Simulation summary

r²SCAN+U gives a chemically disordered alloy of Ni0.75Co0.25Ta2O6 (P42/mnm, No. 136) an average nearest-neighbor distance d(Ni–O) of 2.09 Å and an average nearest-neighbor distance d(Co–O) of 2.11 Å.